First-principles data

| compound | symmetry | functional | result |
|---|---|---|---|
| LaCoHf2N4 | Cmcm, no. 63 | DFT-r2SCAN | quadrupole coupling size (Co) 23.2 MHz; highest NQR line (Co) 4.50 MHz; field gradient Vzz (Hf) 7.39 ×10²¹ V/m²; field gradient's asymmetry (Hf) 0.62; quadrupole coupling size (Hf) 602 MHz; highest NQR line (Hf) 124 MHz |
| Mg2ZnWN4 | I-42m, no. 121 | DFT-r2SCAN | quadrupole coupling size (Zn) 9.15 MHz; highest NQR line (Zn) 2.74 MHz; field gradient Vzz (W) 5.54 ×10²¹ V/m²; field gradient's asymmetry (W) 0.00; field gradient Vzz (N) 1.99 ×10²¹ V/m²; field gradient's asymmetry (N) 0.02 |
| C3H6ClNO | P21/c, no. 14 | r²SCAN+rVV10 | quadrupole coupling size (N) 2.54 MHz; highest NQR line (N) 2.17 MHz; field gradient Vzz (Cl) 33.7 ×10²¹ V/m²; field gradient's asymmetry (Cl) 0.00; quadrupole coupling size (Cl) 66.5 MHz; highest NQR line (Cl) 33.2 MHz |